Computed values

With r²SCAN, we obtain for a dilute Cu solute in ScTa4C5 in I4/m a dissolution energy of copper of 2.62 eV, a Cu solution enthalpy at saturation of 2.62 eV, a lattice volume change per dissolved copper atom of 8.7 Å3 and a ΔH_sol(saturation) − ΔH_sol(elemental reference) of 0.00 eV. Calculations on ZnPbGe4N2 in P-6m2, no. 187 with PET-OMat-S (machine-learned potential) (remark: doubtful: it includes the strain energy of another functional's geometry) yield a formation enthalpy of 0.4 eV/atom.